First-principles data

Calculations on Zr2RhIrBi2 (space group Pm) with DFT-HSE06 yield a calculated minimum direct band gap of 1.27 eV, a bandgap calculated with spin–orbit coupling (SOC) of 1.18 eV and a calculated direct band gap with SOC of 1.18 eV.

Calculations on Ca3Al2GaSi2NbO14 (space group C2) with DFT-PBEsol yield a bulk elastic modulus of 108 GPa.

With DFT-r2SCAN, we obtain for HfCuGe (hafnium copper germanide) (space group P63/mmc) an average Bader charge of Hf of 1.54 e, an average Bader charge of Cu of -0.52 e and an average Bader charge of Ge of -1.02 e.

With DFT-r2SCAN, we obtain for the Pd_Au defect in TiAu2 intermetallic (space group I4/mmm) (1/18 substitution) an a of 3.427 angstrom, a c lattice constant of 8.562 angstrom, a doped-site bond distance d_avg, averaged over the 10 nearest neighbours of 2.801 angstrom and a ΔV/V (per-atom volumes) of -0.681 %.

With r2SCAN+rVV10, we obtain for hexagonal AuSn(10-10)/tetragonal InPS4(100) (remark: this method failed a lab check: work of separation) an ideal work of separation of 0.60 J/m².

With evGW0@PBEsol, we obtain for Sc2InN3 (scandium indium nitride) (space group I4/mmm) (+2.25% equibiaxial strain in (001)) a calculated lowest direct bandgap of 1.805 eV.

With r2SCAN+U, we obtain for CoPtF6 (space group R-3) a magnetic moment of 0.38 μB per atom.

Calculations on P31c Si3N4(10-10) on P4/nmm SnO(001) with r2SCAN+rVV10 with HSE06 band edges yield a valence-band edge of Si3N4 above that of SnO of -1.77 eV and a conduction-band edge of Si3N4 above that of SnO of 4.13 eV.

Calculations on Nb3W2Mo4 (space group P-3m1) with DFT-PBEsol yield an E_f of -0.10 eV atom⁻¹.

With DFT-r2SCAN, we obtain for TaW2GeSi5 (space group P4/nmm) a V/N of 14.0 Å^3/atom.

Calculations on Zr2V4Fe3C3 (zirconium vanadium iron carbide) (space group C2/c) with DFT-r2SCAN yield a maximum local spin magnetic moment μ_spin within a sphere of 2.66 Bohr magnetons and an energy of the lowest competing magnetic order relative to the lowest altermagnetic order of -252 meV per magnetic atom.

Calculations on CsRbZrO3 (cesium rubidium zirconium oxide) (space group C2/c) with DFT-r2SCAN yield an electron DOS mass mde of 0.46 m0, a NC (300 K) of 7.9e+18 per cm³, an energy separation between the two lowest conduction bands of 1.04 eV, an effective mass of holes of 3.4 m0, a mdh* of 4.9 m0 and an effective DOS Nv (T = 300 K) of 2.7e+20 per cm³.